First-principles data

## Ga2BiS4 in P4/nnc, tetragonal
HSE06 results
calculated band gap: 3.30 eV

## HfP4S12 in I41/a, tetragonal
HSE06 results
calculated band gap: 2.88 eV

## SnCrS2 in R-3m, rhombohedral
HSE06 results
calculated band gap: 0.00 eV

## Co9Ni2FeN3 in P-3m1, trigonal
PBEsol+SOC results
calculated band gap: 0.00 eV

## HgCuCsS2 in P2/c, monoclinic
HSE06 results
calculated band gap: 2.60 eV

## Pt2SnTiS7Te in Cm, monoclinic
r2SCANh results
calculated band gap: 0.92 eV

## PrZn3As3 in P63/mmc
r²SCAN results
remark: 4f levels left out
calculated band gap: 0.12 eV

## Ni5LaGe3 in Cmcm, orthorhombic
r²SCAN results
calculated band gap: 0.00 eV

## HfAg2P2 in P-3m1, trigonal
BEEF-vdW results
calculated band gap: 0.00 eV

## HgIn2S4 in Fd-3m, on the r2SCAN structure
B3LYP results
calculated band gap: 1.61 eV
experimental value: band gap 2.0 eV (spinel, 300 K, direct, optical)

## greenockite (CdS)
M06 results
calculated band gap: 2.67 eV
experimental value: band gap 2.41 eV

## Ni5Ge in Cmmm
r²SCAN results
calculated band gap: 0.00 eV